DFT results

the barium yttrium molybdenum oxide Ba4YMo3O12 (space group Immm) was studied in r²SCAN+U shifted to the HSE06 gap, where its theoretical onset above band gap equals 0.19 eV, its onset of direct absorption at 10 per μm equals 1.52 eV, its direct absorption at 589 nm equals 16 per μm and its efficiency of an ideal solar cell 0.5 μm thick by direct absorption equals 23.3 %. the neodymium yttrium indium selenide NdY2In3Se6 (space group C2/m) was studied in r²SCAN+rVV10 shifted to the HSE06 gap (remark: 4f levels left out), where its theoretical onset above band gap equals 1.01 eV, its onset of direct absorption at 10 per μm equals 2.83 eV, its direct absorption at 589 nm equals 0.94 per μm and its efficiency of an ideal solar cell 0.5 μm thick by direct absorption equals 8.8 %. Within r²SCAN shifted to the HSE06 gap, RbMnH3 (space group P63/mmc) is found to have a theoretical onset above band gap of 0.30 eV, an onset of direct absorption at 10 per μm of 2.99 eV, a direct absorption at 589 nm of 0.00 per μm and an efficiency of an ideal solar cell 0.5 μm thick by direct absorption of 9.2 %. Within r²SCAN shifted to the HSE06 gap, Ti2Pt2GeSi (space group Pm) is found to have a theoretical onset above band gap of 0.85 eV, an onset of direct absorption at 10 per μm of 2.69 eV, a direct absorption at 589 nm of 0.069 per μm and an efficiency of an ideal solar cell 0.5 μm thick by direct absorption of 9.4 %. Within r²SCAN shifted to the HSE06 gap, the lead zirconium sulfide PbZrS3 (space group Pnma) is found to have a theoretical onset above band gap of 0.28 eV, an onset of direct absorption at 10 per μm of 2.73 eV, a direct absorption at 589 nm of 0.24 per μm and an efficiency of an ideal solar cell 0.5 μm thick by direct absorption of 15.6 %. ScMnAsO (space group P4/nmm) was studied in r²SCAN shifted to the HSE06 gap, where its theoretical onset above band gap equals 0.60 eV, its onset of direct absorption at 10 per μm equals 2.08 eV, its direct absorption at 589 nm equals 11 per μm and its efficiency of an ideal solar cell 0.5 μm thick by direct absorption equals 16.1 %. Within r²SCAN+U shifted to the HSE06 gap, V6O7F5 (space group P1) is found to have a theoretical onset above band gap of 0.13 eV, an onset of direct absorption at 10 per μm of 1.81 eV, a direct absorption at 589 nm of 23 per μm and an efficiency of an ideal solar cell 0.5 μm thick by direct absorption of 26.3 %. Within r²SCAN shifted to the HSE06 gap, Ca3P2F (space group C2/c) is found to have a theoretical onset above band gap of 0.29 eV, an onset of direct absorption at 10 per μm of 3.08 eV, a direct absorption at 589 nm of 0.00 per μm and an efficiency of an ideal solar cell 0.5 μm thick by direct absorption of 14.6 %.